Calculated properties

PBEsol+D3(BJ) gives In3GaTe2S2 in Pm a me* of 0.21 mₑ.

r2SCAN meta-GGA predicts that SiN2 in Pa-3 (+1.2% uniaxial strain along [001]) has a me* of 0.63 mₑ.

r2SCAN+rVV10 gives Na3I2Br in Immm, no. 71 a me* of 0.30 mₑ.

r2SCAN meta-GGA gives LaOS in I4/mmm a me* of 1.10 mₑ.

r2SCAN+rVV10 predicts that CdCaCs2Cl6 in Fm-3m, no. 225 has a me* of 0.46 mₑ.

vdW-DF-C09 predicts that MgZn7O8 in Cm (-0.8% biaxial strain in the (100) plane) has a me* of 0.18 mₑ.

r2SCAN+rVV10 gives AgLiI2 in P3m1, no. 156 a me* of 0.27 mₑ.

optB86b-vdW gives Zr4Pt4PbGeSn2 in Cm (remark: doubtful) a me* of 0.88 mₑ.